First-principles data

Within r²SCAN+rVV10, Ca2BiF (space group P21/c) is found to have an rms atomic displacement of calcium per Cartesian direction at 298 K of 0.120 Å, an rms atomic displacement of bismuth per Cartesian direction at 298 K of 0.105 Å and an rms atomic displacement of fluorine per Cartesian direction at 298 K of 0.103 Å.

monoclinic V₂MnSe₂S₂ (space group C2/m, monoclinic) was studied in r²SCAN, where its rms atomic displacement of manganese per Cartesian direction at 298 K equals 0.105 Å, its rms atomic displacement of vanadium per Cartesian direction at 298 K equals 0.078 Å, its rms atomic displacement of selenium per Cartesian direction at 298 K equals 0.078 Å and its rms atomic displacement of sulfur per Cartesian direction at 298 K equals 0.080 Å.